{"formula": "Li2PbSb2Sr", "sg": "P-3m1", "xc": "r²SCAN+rVV10", "formation energy [eV per atom]": -0.75}
{"formula": "Pd2Si", "sg": "P4/nmm", "xc": "PET-OMat-S (machine-learned potential)", "formation energy [eV per atom]": -0.63, "measured": "Pd2Si (P-62m): formation enthalpy = -240 kJ/mol (298 K)"}
{"formula": "NiScSi", "sg": "Pnma", "xc": "r2SCAN meta-GGA", "formation energy [eV per atom]": -0.91}
{"formula": "CeCs4F12Na3", "sg": "Im-3m", "xc": "r2SCAN meta-GGA", "formation energy [eV per atom]": -3.06}
{"formula": "B8BaCaNb2", "sg": "Immm", "xc": "PET-OMat-S (machine-learned potential)", "formation energy [eV per atom]": -0.34}
{"formula": "KRbS3Sn", "sg": "P-1", "xc": "r²SCAN+rVV10", "formation energy [eV per atom]": -1.11}
{"formula": "ordered Mg0.5Cd0.5At2", "sg": "I4_1/a", "xc": "DFT-LDA", "formation energy [eV per atom]": -0.75}
{"formula": "B4Ta2W", "sg": "Immm", "xc": "RPA@r²SCAN", "formation energy [eV per atom]": -0.55}
{"formula": "Sb3Te2", "sg": "R-3m", "xc": "PET-OMat-S (machine-learned potential)", "remark": "doubtful: it relaxed to a cell whose proportions differ from the given one's by over 8%", "formation energy [eV per atom]": -0.06}
{"formula": "Au6In2Sb", "sg": "C2/m", "xc": "GGA-PBEsol", "formation energy [eV per atom]": -0.07}
{"formula": "Ba3SrY8Cu4O20", "sg": "Pm", "xc": "r2SCAN meta-GGA", "formation energy [eV per atom]": -2.98}
{"formula": "In6LaSr5", "sg": "Cmmm", "xc": "r2SCAN meta-GGA", "formation energy [eV per atom]": -0.55}
{"formula": "Zr5Ge1.5Ir1.5", "sg": "P6_3/mcm", "case": "random solid solution", "xc": "r2SCAN meta-GGA", "formation energy [eV per atom]": -0.78}
{"formula": "AlLaMgZn", "sg": "F-43m", "xc": "r2SCAN meta-GGA", "formation energy [eV per atom]": -0.29}
{"formula": "3R-Cl2Zr", "xc": "optB88-vdW", "formation energy [eV per atom]": -1.94, "measured": "Cl2Zr (phase not stated): formation enthalpy = -520 kJ/mol"}
{"formula": "Mg4VN4", "sg": "P-43m", "xc": "PET-OMat-S (machine-learned potential)", "formation energy [eV per atom]": -0.39}
{"formula": "Bi3Zr", "sg": "Cmcm", "xc": "r²SCAN+rVV10", "formation energy [eV per atom]": -0.24}
{"formula": "Rb2CdF4", "sg": "I4/mmm", "xc": "r²SCAN+rVV10", "formation energy [eV per atom]": -2.80}
{"formula": "RuAl0.733Hf0.267", "sg": "Pm-3m", "case": "random alloy", "xc": "r2SCAN meta-GGA", "formation energy [eV per atom]": -0.76}
{"formula": "S5Sn3Te", "sg": "P3m1", "xc": "vdW-DF3-opt1", "formation energy [eV per atom]": -0.42}
{"formula": "CsPa3Rb2S8", "sg": "Cm", "xc": "r²SCAN+rVV10", "formation energy [eV per atom]": -1.74}
{"formula": "AgS2Y", "sg": "P2/m", "xc": "r2SCAN meta-GGA", "formation energy [eV per atom]": -1.55}
{"formula": "TiTa2Nb6", "sg": "C2/m", "xc": "PET-MAD-S 1.6 (machine-learned potential)", "formation energy [eV per atom]": 0.00}
{"formula": "Bi2CdO4", "sg": "R-3m", "xc": "r²SCAN+rVV10", "formation energy [eV per atom]": -1.17}
{"formula": "SrZn2GaSi", "sg": "I4mm", "xc": "r2SCAN meta-GGA", "formation energy [eV per atom]": -0.40}
{"formula": "BaO4W-II", "xc": "r2SCAN meta-GGA", "formation energy [eV per atom]": -2.84, "measured": "BaO4W (I41/a): formation enthalpy = -407.7 kcal/mol (298 K)"}
{"formula": "ordered TiP0.5Sb0.5", "sg": "P6_3/mmc", "xc": "DFT-LDA", "formation energy [eV per atom]": -1.03}
{"formula": "Au2Nb", "sg": "Cmcm", "xc": "MACE-MPA-0 (machine-learned potential)", "formation energy [eV per atom]": -0.08}
{"formula": "PtHg", "sg": "P4/mmm", "xc": "optB86b-vdW", "formation energy [eV per atom]": 0.01}
{"formula": "CaBe2Ge2-type Co2P2U", "xc": "DFT-LDA", "formation energy [eV per atom]": -0.90}
{"formula": "ILaO9V2", "sg": "Pbcm", "xc": "r2SCAN meta-GGA", "formation energy [eV per atom]": -2.26}
{"formula": "KPd3Tl2", "sg": "P6/mmm", "xc": "r2SCAN meta-GGA", "formation energy [eV per atom]": -0.24}